First-principles data

- cubic CdMgPd₂ (No. 225): r2SCAN net moment per formula unit 0.00 μB
- orthorhombic AlFe₄GeSc₃ (No. 24): r2SCAN total spin moment per formula unit 6.95 μB
- monoclinic As₅Ce (No. 11): PBEsol+SOC total spin moment per formula unit 0.36 μB
- hexagonal NTa (No. 187): PBEsol total magnetic moment 0.00 μB per formula unit
- tetragonal Pd₂Si₂U (No. 139): HISS net magnetic moment 0.00 μB per formula unit
- monoclinic B₂MgO₆Sr₂ (No. 12): r2SCAN+rVV10 net moment m per formula unit 0.00 μ_B
- tetragonal Ga₃PdRh₄ (No. 123): r2SCAN magnetic moment 1.08 μB per formula unit
- monoclinic AsGe₂Mg₂P₃ (No. 5): HSE06 magnetic moment 0.00 μB/formula unit